Compound	Symmetry	Method	Unit cell volume (hexagonal axes, Z = 3) [Å³]	Volume per atom [Å³]
Cu3HgTeI3	R3m	DFT (r2SCAN)	713.8	29.74